DFT results

formula & symmetry & method & result \\
\hline
Mg3ZnO4 & R3m, #160 & GGA-PBE & unit cell volume (hexagonal axes) 471.6 Å³; number of formula units Z 6; volume per atom 9.826 Å³ \\
ScPd4ZnGa2 & P4/mmm, #123 & r2SCAN+D3(BJ)-ATM & unit cell volume 119.4 Å³; number of formula units Z 1; volume per atom 14.92 Å³ \\
BaCaZn & I4mm & PET-OMAD-S (machine-learned potential) & unit cell volume (Z = 2) 205.8 Å³; volume per atom 34.30 Å³ \\
ordered Mg0.5Cd0.5S & R3m, #160 & WC & unit cell volume (hexagonal axes) 288.0 Å³; number of atoms in the cell 12 \\
Ag2MgGaS4 & I-4, #82 & r²SCAN & unit cell volume (16 atoms) 355.7 Å³; volume per atom 22.23 Å³ \\
H3P2OBr3 & Cm & r2SCAN+D3 & unit cell volume 373.1 Å³; number of formula units Z 2 \\
Tl4GeBi2S & I-42m & SevenNet-l3i5 (machine-learned potential) & unit cell volume (Z = 2) 587.3 Å³ \\
Cd2ZnS2Se & I-4m2, #119 & Stillinger-Weber (force field) & unit cell volume 286.2 Å³; number of formula units Z 2 \\
Mg2Sn3O8 & C2/m, #12 & MACE-MPA-0 (machine-learned potential) & unit cell volume 335.4 Å³; number of atoms in the cell 26 \\
LiSrHf7O16 & P1, #1 & PBE0 & unit cell volume 312.0 Å³; number of formula units Z 1; volume per atom 12.48 Å³ \\
Cs2BeGeO4 & F-43m, #216 & r²SCAN & unit cell volume (Z = 4) 497.9 Å³ \\
Y3U2O10 & C2/m, #12 & r2SCAN+rVV10 & unit cell volume (Z = 2) 374.1 Å³; volume per atom 12.47 Å³ \\
GdLu2Al5O12 & I4122 & r2SCAN+rVV10 & unit cell volume (Z = 8) 1702 Å³ \\
GdMnO4 & I41/a, #88 & GGA-PBE & unit cell volume (24 atoms) 295.4 Å³ \\
Cs5HF4 & I4/m & r²SCAN & unit cell volume (Z = 2) 558.0 Å³; volume per atom 27.90 Å³ \\
TiTaC & R3m & r²SCAN & unit cell volume (hexagonal axes) 121.7 Å³; number of atoms in the cell 9 \\